At the GGA-PBEsol level, LiCa2AlO4 (I-42m) shows a unit cell volume (16 atoms) of 221.4 Å³.
At the MS-B86bl level, NiAs-type SnCu shows a unit cell volume of 73.98 Å³ and a number of formula units Z of 2.
According to r²SCAN, ZrSnTe (P4/nmm) has a unit cell volume (6 atoms) of 147.3 Å³.
According to r²SCAN, xenotime-type scandium(III) phosphate has a unit cell volume of 252.1 Å³ and a number of formula units Z of 4.
At the DFT-LDA level, Al2Te5 (I4/m) shows a unit cell volume of 410.5 Å³ and a number of atoms in the cell of 14.
According to GGA-PBE, BaSrHf2O6 (Fm-3m) has a unit cell volume of 578.6 Å³, a number of formula units Z of 4 and a volume per atom of 14.47 Å³.
According to DFT-LDA, PbSnSe2 (Amm2) has a unit cell volume of 206.5 Å³, a number of atoms in the cell of 8 and a volume per atom of 25.81 Å³.
According to MACE-MPA-0 (machine-learned potential), LaMn2Ge2C (P4/mmm) has a unit cell volume of 91.27 Å³ and a number of formula units Z of 1.